compound  space group  system  functional  remark  result
NaZnSeH  R-3m  neutral Na-on-Zn antisite, 32-atom cell  r²SCAN  doubtful: the result may have an error that comes from the set-up or the analysis  mean outward shift of the defect site's first shell of neighbours 0.602 Å
Pt2S2SeTe  P2/m  neutral Se vacancy, 24-atom cell  r2SCAN+rVV10  -  mean outward shift of the defect site's first shell of neighbours 0.071 Å; largest shift of a host atom 0.207 Å
Ta₁₁Nb  C2/m  point defect V_Ta⁰ (site 3 of 5), 36-atom host supercell  r²SCAN  -  mean outward shift of the defect site's first shell of neighbours -0.153 Å; largest shift of a host atom 0.181 Å
Zr₂Ti₂CrN₅  R3m  point defect V_N⁰ (next to 6 Ti), 40-atom host supercell  r²SCAN  -  mean outward shift of the defect site's first shell of neighbours 0.079 Å; largest shift of a host atom 0.087 Å
TiFe₂Co₅  I4/mmm  point defect Co_Fe⁰, 32-atom host supercell  PBEsol  -  mean outward shift of the defect site's first shell of neighbours 0.040 Å; largest shift of a host atom 0.220 Å
Hf₃Rh₂In₃  P31m  point defect Hf_Rh⁰, 48-atom host supercell  r²SCAN  -  mean outward shift of the defect site's first shell of neighbours 0.076 Å; largest shift of a host atom 0.163 Å
Mg₄Pd₃Au  R3̄m  point defect V_Mg⁰ (14-fold site), 32-atom host supercell  r²SCAN  -  mean outward shift of the defect site's first shell of neighbours -0.028 Å; largest shift of a host atom 0.072 Å
AuBi₂Te  R3̄m  point defect V_Te⁰, 28-atom host supercell  r²SCAN  -  mean outward shift of the defect site's first shell of neighbours -0.433 Å; largest shift of a host atom 0.762 Å